First-principles data

formula  space group  functional  result
Ba1 Hf1 S3  No. 65  PET-OMat-S (machine-learned potential)  volume of the conventional unit cell 507.1 Å³; number of atoms in the cell 20
B2 Co1 Cu1 O5  No. 14  r²SCAN+U  cell volume (36 atoms) 358.9 Å³